Simulation summary

La2SbTe3 [No. 129], neutral vacancy on the Te sublattice (V_Te) (site 3 of 3), 24-atom cell, chemical potentials of the pure elements / r²SCAN (remark: doubtful) / formation energy: 3.2 eV
ordered GeSe0.5S1.5 [No. 8] / r²SCAN and r²SCAN+rVV10 (remark: signs depend on the cell's orientation) / ions' part of the Pockels coefficient (r11): -0.03 pm/V / ions' part of the Pockels coefficient (r23): -0.01 pm/V / ions' part of the Pockels coefficient (r33): 0.33 pm/V / ions' part of the Pockels coefficient (r42): 0.16 pm/V / ions' part of the Pockels coefficient (r53): 0.09 pm/V / ions' part of the Pockels coefficient (r51): 0.17 pm/V
CuPtSr2 [No. 160] / r²SCAN+rVV10 / mean Bader basin volume (Sr): 35.0 Å³ / mean Bader basin volume (Pt): 34.7 Å³ / mean Bader basin volume (Cu): 21.1 Å³
Bi2WO10Te2 [No. 15], vacancy on the Bi sublattice (V_Bi) / HSE (remark: further charges may be stable) / transition level below conduction band (+2/+1): 3.13 eV / transition level below conduction band (+1/-1): 2.99 eV / transition level above valence band (-1/-3): 1.12 eV / transition level below conduction band (-1/-3): 2.79 eV
NaAuSn [Pnma] / r²SCAN / field gradient Vzz (Na): 0.47 ×10²¹ V/m² / field gradient's asymmetry (Na): 0.39 / quadrupole coupling size (Na): 1.18 MHz / highest NQR line (Na): 0.605 MHz / field gradient Vzz (Sn): -9.60 ×10²¹ V/m² / field gradient's asymmetry (Sn): 0.71
PbSnSrTe3 [No. 44], using the CaSnPbTe3 cell parameters / GGA-PBEsol (remark: doubtful) / static dielectric constant: 72
Pt3Ca2Ge4 [No. 64] / r²SCAN / mean Bader basin volume (Ca): 13.0 Å³ / mean Bader basin volume (Pt): 22.4 Å³ / mean Bader basin volume (Ge): 17.6 Å³
Ra2PaAmO6 [Fm-3m] / r²SCAN / electrons per atom (filled shells, Am 5f): 6.3 / band centre from the valence band top (filled shells, Am 5f): -0.70 eV / electrons per atom (filled shells, O 2p): 4.8 / band centre from the valence band top (filled shells, O 2p): -3.96 eV
C2N2Se [Cmce], at 8 GPa / r²SCAN+D3(BJ) / longest distance from Se to its first shell of neighbours: 1.833 Å / change in volume: -26.64 %
amorphous Co0.82B0.13Fe0.05 / r²SCAN (remark: a learned potential made the glass) / density: 8.51 g/cm³
A15 PtV3 [No. 223], uniaxial [110] strain of +1.5% / MEAM (force field) / lowest optical phonon at the zone centre (negative if imaginary): 101.0 cm⁻¹
IrRh3Sr2 [No. 166] / r²SCAN / states at Fermi level with spin-orbit coupling: 0.86 per eV per atom